Computed values

r2SCAN+D4 run on chalcopyrite ZnSiAs2 (space group I-42d) finished: unit cell volume = 339.5 Å³, number of formula units Z = 4
DFT (r2SCAN) run on Nb2CuSi2 (space group Immm) finished: cell volume (Z = 2) = 145.0 Å³
DFT (r2SCAN) run on tantalum tungsten germanide (Ta₆WGe₇) (space group C2/m, monoclinic) finished: unit cell volume = 491.7 Å³, number of formula units Z = 2
hybrid DFT (HSE06) run on niobium molybdenum chromium nitride (Nb₃Mo₂CrN₆) (space group C2/m, monoclinic) (remark: not the ground state; doubtful) finished: unit cell volume = 237.7 Å³, number of atoms in the cell = 24
WC run on KNO2 (space group Cm) finished: volume of the conventional unit cell (8 atoms) = 149.3 Å³
DFT-PBE run on B2 MgAu (space group Pm3̄m, cubic) finished: volume of the unit cell (2 atoms) = 36.47 Å³
PBE0 run on Ca₂LaMg₂Ge₂O₁₂As (space group I4₁/acd, tetragonal) finished: conventional cell volume = 1954 Å³, number of formula units Z = 8
DFT-PBEsol run on La-Ga compound LaGa₂ (space group Imma, orthorhombic) finished: unit cell volume = 264.5 Å³, number of atoms in the cell = 12, volume per atom = 22.05 Å³
MACE-MPA-0 (machine-learned potential) run on YLuTi2N2O4 (space group C2) finished: unit cell volume (20 atoms) = 234.7 Å³
PBEsol+U run on cesium erbium sulfide (CsErS₂) (space group R3̄m, rhombohedral) finished: cell volume V (hexagonal axes, 12 atoms) = 330.7 Å³
PET-OMAD-S (machine-learned potential) run on calcium titanate-type Al₂MgO₄ finished: volume of the unit cell (28 atoms) = 240.4 Å³, volume per atom = 8.586 Å³
HSEsol run on orthorhombic K₂SO₄ finished: volume of the conventional unit cell = 423.9 Å³, number of formula units Z = 4, volume per atom = 15.14 Å³
PET-MAD-S 1.6 (machine-learned potential) run on Ir-Cu-Al compound IrCu₂Al₃ (space group P3̄m1, trigonal) finished: cell volume V = 78.56 Å³, number of formula units Z = 1
vdW-DF-cx run on Cu2AlBS4 (space group C2) finished: unit cell volume (Z = 2) = 257.0 Å³
PET-OMat-S (machine-learned potential) run on scandium carbide (ScC₂) (space group C2/m, monoclinic) finished: cell volume (Z = 4) = 138.2 Å³
optB86b-vdW run on NaCl-type AgF finished: volume of the unit cell = 120.6 Å³, number of atoms in the cell = 8